{"compound": "CsLiPaS3", "space_group": "Cmcm, No. 63", "method": "r²SCAN+rVV10", "occupied S 3p band center relative to the valence band maximum [eV]": -3.41}
{"compound": "As4CdGa4Se", "space_group": "R3m, No. 160", "method": "r2SCAN", "density of states effective mass for electrons [m0]": 0.053, "conduction band effective density of states N_c at room temperature [per cm³]": 3.1e+17, "CB1–CB2 separation [eV]": 0.40, "m_h* [m0]": 0.48, "valence-band density-of-states effective mass [m0]": 1.1, "valence-band effective DOS at room temperature [per cm³]": 2.7e+19}
{"compound": "CuGe2LaZn", "space_group": "I-4m2, No. 119", "method": "r2SCAN", "interband ε_2 at 3 eV": 16, "interband ε_2 at 5 eV": 9.6}
{"compound": "Cu2HgSiSe4", "space_group": "Pmn21", "method": "r2SCAN", "avg. on-site spring constant k of Cu [N/m]": 61, "avg. on-site spring constant k of Hg [N/m]": 62, "avg. on-site spring constant k of Si [N/m]": 216, "avg. on-site spring constant k of Se [N/m]": 138}